crystal & space group & theory & remark & result \\
\hline
cubic Rb$_2$Pb$_2$O$_3$ & I2$_1$3 & HSE & - & magnetic moment per formula unit 0.00 μB \\
Ag3BiSe3 & R3c & r²SCAN & - & net moment 0.00 μB per formula unit \\
Ra2ScGaO5 & P63/mmc & r²SCAN & - & net moment per formula unit 0.00 μB \\
orthorhombic Mn$_5$Ga$_2$B$_2$ & Cmce & r²SCAN & - & magnetic moment per formula unit 0.00 μB \\
hexagonal ThCo$_5$ & P6/mmm & GGA-PBEsol & - & magnetic moment 6.08 μB per formula unit \\
tetragonal Rb$_2$MgCrF$_6$ & P4/mbm & r2SCAN+U & the magnetic order is undecided & total magnetic moment 4.0 μB per formula unit \\
cubic LaTi$_2$Al$_{20}$ & Fd-3m & revTPSS & - & magnetic moment per formula unit 0.00 μB \\
hexagonal MgV$_2$N$_3$ & P6$_3$/mmc & r²SCAN & the magnetic order is undecided & net moment per formula unit 0.69 μB \\
CrRh2Te4 & C2/m & v2-sregTM & other calculations of this phase find no net moment & total spin moment per formula unit 3.47 μB \\
orthorhombic tin(II) chloride phosphate & Ama2 & r²SCAN & - & total magnetic moment 0.00 μB/formula unit \\
orthorhombic AlAsS & Pbam & r2SCAN+rVV10 & - & total magnetic moment 0.00 μB/formula unit \\
NiFe & C2/m & GGA-PBEsol & - & net moment 3.28 μB/formula unit \\
orthorhombic CaMn$_2$PbO$_6$ & Amm2 & PBE+U & another spin order may be lower & net moment 6.02 μB per formula unit \\
monoclinic Rb$_2$SrNpO$_4$ & P2/m & r²SCAN & - & total spin moment per formula unit 3.00 μB \\
TbPtP & P-6m2 & r²SCAN & other calculations of this phase find no net moment & magnetic moment 6.11 μB per formula unit \\
cubic GdPtHgCd & F-43m & r²SCAN & another spin order may be lower & total spin moment 7.32 μB/formula unit \\
rhombohedral SrNiV$_3$O$_8$ & R-3m & r²SCAN & another spin order may be lower & total magnetic moment per formula unit 5.00 μB \\
trigonal HgMnTeO$_6$ & P312 & r2SCAN+U & - & magnetic moment per formula unit 3.00 μB \\
orthorhombic Lu$_2$Ni$_2$GaGe$_3$ & Amm2 & r²SCAN & - & total magnetic moment per formula unit 0.00 μB \\
trigonal Ba$_7$LaTa$_{15}$TcO$_{48}$ & P3 & PBE0 & the magnetic order is undecided & magnetic moment 3.00 μB per formula unit \\
hexagonal Ta$_3$V$_2$B$_{12}$ & P6/mmm & r²SCAN & - & total magnetic moment per formula unit 0.00 μB \\
monoclinic Lu$_{15}$W$_8$TcO$_{48}$ & P2 & r²SCAN & - & net magnetic moment 0.00 μB/formula unit \\
tetragonal K$_2$TiBrCl$_5$ & I4mm & r2SCAN+rVV10 & - & magnetic moment 0.00 μB per formula unit \\
monoclinic BaAgVTe$_3$ & P2$_1$/m & GGA-PBEsol & - & total spin moment 2.02 μB/formula unit \\
monoclinic SrZnB$_2$O$_5$ & C2 & r2SCAN+rVV10 & - & magnetic moment 0.00 μB per formula unit \\
monoclinic Ir$_2$Co$_4$Pt & C2 & r²SCAN & another spin order may be lower & magnetic moment 10.20 μB per formula unit \\
CaIr2Be2 & I4/mmm & r²SCAN & - & magnetic moment per formula unit 0.00 μB \\
cubic TiCu$_2$Al & Pm-3m & GGA-PBEsol & another spin order may be lower & total magnetic moment 0.62 μB per formula unit \\
tetragonal Zr$_2$Ga & I4/mcm & r²SCAN & - & total magnetic moment per formula unit 0.00 μB \\
monoclinic ThZrNbSb & P2$_1$/m & r²SCAN & - & net moment per formula unit 0.00 μB \\
orthorhombic Ca$_2$Ga$_2$O$_5$ & Ima2 & r²SCAN & - & total magnetic moment per formula unit 0.00 μB \\
tetragonal zinc metaphosphate & I4$_1$22 & GGA-PBE & - & magnetic moment 0.00 μB/formula unit \\